Calculated properties

orthorhombic-I HfO2 (space group Pbca), Ni on Hf's site; HSE06; FWHM at room temperature of the luminescence from electron capture by a centre of charge -1 0.65 eV
Y11Pt4Zn9 (space group Cmmm); r²SCAN; bulk resistivity times mean free path along the axis where the product is largest 36.4 ×10⁻¹⁶ Ω m²
hexagonal Al₅C₃N (space group P6₃/mmc); r2SCAN + spin-orbit coupling; thermopower S (undoped, T = 900 K) -727 μV/K
monoclinic C₂₃H₂₈N₂O₅ (space group C2); r2SCAN+rVV10; hole effective mass along b 2.5 mₑ
CaMg3SiN4 (space group I41/a), Li on Mg's site, site 16f at 0.02 0.09 0.06; HSE06 (remark: further charges may be stable); E(0/-) - E_VBM 0.58 eV; E_CBM - E(0/-) 3.12 eV
orthorhombic MgSiAsP (space group I2₁2₁2₁), vacancy on the arsenic sublattice (VAs); DD-RSH-CAM; E(3+/2+) - E_VBM 0.28 eV; E_CBM - E(3+/2+) 1.75 eV; E(2+/+) - E_VBM 0.34 eV; E_CBM - E(2+/+) 1.69 eV; E(+/0) - E_VBM 1.00 eV; E_CBM - E(+/0) 1.03 eV
ScAs₀.₂₅V₀.₇₅O₄ (space group I4₁/amd), substitutionally disordered alloy; r²SCAN; formation energy -3.0 eV per atom
tetragonal Ag₂GaBSe₄ (space group I-4); HSEsol; theoretical electronic band gap 2.0 eV
tetragonal MnAuAl (space group P4/mmm); r²SCAN; N(E_F) including spin-orbit coupling 0.32 per eV per atom
triclinic NiW₃(PO₄)₆ (space group P1); r2SCAN+U and HSE06 (remark: signs depend on the cell's orientation); piezoelectric coefficient e11 -0.07 C m⁻²; piezoelectric coefficient e12 0.07 C m⁻²; piezoelectric coefficient e13 0.01 C m⁻²; piezoelectric coefficient e14 -0.15 C m⁻²; piezoelectric coefficient e15 0.05 C m⁻²; piezoelectric coefficient e16 0.05 C m⁻²
monoclinic Sc₂Se₂S (space group C2/m); r²SCAN; V_zz(Se) 4.58 ×10²¹ V/m²; quadrupole asymmetry parameter for selenium 0.11; V_zz(S) 2.03 ×10²¹ V/m²; quadrupole asymmetry parameter for sulfur 0.71; modulus of the sulfur nuclear quadrupole coupling e²Qq/h 3.41 MHz; highest S NQR frequency 1.84 MHz
monoclinic Li₃NiIr₅Zn (space group Cm); PBEsol; rigidity modulus 79 GPa; tensile modulus 208 GPa
rhombohedral CdGa₄Bi₄Te (space group R3m); PET-OMat-S+D3(BJ) (machine-learned potential); lowest zone-center optical phonon frequency (negative if imaginary) 19.00 cm^-1
triclinic C₁₅H₁₄F₂O₃S (space group P-1); r2SCAN+rVV10; a-axis hole mass m_h,a 7.1 mₑ
monoclinic KCuTiS₃ (space group P2₁/m); r²SCAN; sulfur 3p occupation number per atom 4.8; occupied S 3p band center relative to the valence band maximum -3.36 eV
cubic Ru₅Rh₃ (space group Im-3m); HISS; magnetic moment 2.1 Bohr magnetons per atom
BaCaTe4 (space group P4/nbm), Se on Te's site, in the growth that favours it most; r2SCAN+rVV10 with HSE06 band edges; ΔH_f (E_F = E_VBM + E_g/2) 0.56 eV
Ca4Mg3FeSi8O24 (space group P1); r2SCAN+U; magnetic moment 0.1 Bohr magnetons per atom
monoclinic Sr₆Ag₂N (space group P2₁/c); r²SCAN; silver 4d occupation number per atom 9.9; mean energy of the filled silver 4d states measured from the Fermi level -4.96 eV; nitrogen 2p occupation number per atom 4.9; mean energy of the filled nitrogen 2p states measured from the Fermi level -2.27 eV
C10H6Br4Cl2HgN2 (space group P-4b2); HSE06; theoretical E_g^dir 4.38 eV; theoretical E_g (with SOC) 4.13 eV; theoretical smallest direct gap including spin–orbit coupling (SOC) 4.33 eV
monoclinic LaMg₃Co (space group P2₁/m); r²SCAN (remark: metallic, and in good metals electrons carry most of the heat); B/G 2.22; longitudinal sound velocity 4.06 km s⁻¹; v_t 2.16 km s⁻¹; average elastic wave velocity v_m 2.41 km s⁻¹; Debye temperature θ_D 254 K; minimum lattice thermal conductivity 0.59 W/mK
monoclinic WMoSe₄ (space group Cm); r2SCAN+D3(BJ); lowest zone-center optical phonon frequency (negative if imaginary) 104.1 cm^-1
tetragonal Ca₃SnSe₄ (space group P4/mmm); r2SCAN+rVV10; compression modulus 54 GPa
monoclinic AgC₂O₂ (space group P2₁/c); r2SCAN+rVV10; rigidity modulus 12 GPa; tensile modulus 32 GPa
tetragonal La₂Pd₄GaSi₃ (space group P-4m2); r²SCAN; bulk resistivity times mean free path along the axis where the product is largest 33.0 ×10⁻¹⁶ Ω m²
rhombohedral La₂YRh₉ (space group R-3m); r²SCAN; V_zz(La) -1.57 ×10²¹ V/m²; quadrupole asymmetry parameter for lanthanum 0.00; modulus of the lanthanum nuclear quadrupole coupling e²Qq/h 7.83 MHz; highest La NQR frequency 1.68 MHz; V_zz(Y) 8.73 ×10²¹ V/m²; quadrupole asymmetry parameter for yttrium 0.00
hexagonal Sc₃Rh₂Ga₃Ge (space group P-62m); r²SCAN; mean Sc Bader volume 11.0 Å^3; mean Rh Bader volume 24.1 Å^3; mean Ga Bader volume 17.6 Å^3; mean Ge Bader volume 21.0 Å^3
Ti2Nb2CN3 (space group P4mm); PBEsol; electronic density of states near the Fermi level (within about 0.2 eV) 0.406 states/eV per atom
Ba8V7O22 (space group C2/m); r2SCAN+U; paramagnetic Curie temperature θ_p 177 K
RbErO₂(10-14) [R-3m]/PbCl₂(001) [Pnma] stack; r2SCAN+rVV10; work per unit area to separate the interface into two free surfaces 0.760 J/m²; smallest cross-interface atomic separation 2.28 Å; interfacial dipole -1.66 eV
rhombohedral LiTbSe₂ (space group R-3m), nitrogen-on-selenium substitution (NSe); HSE06 (remark: further charges may be stable; 4f levels left out); E(0/-) - E_VBM 0.10 eV; E_CBM - E(0/-) 2.21 eV
WO₃(001) [P4/nmm] on a TlF(100) [Pbcm] substrate; r2SCAN+rVV10 with HSE06 band edges; valence band offset of WO₃ with respect to TlF -1.96 eV; conduction band offset of WO₃ with respect to TlF -3.80 eV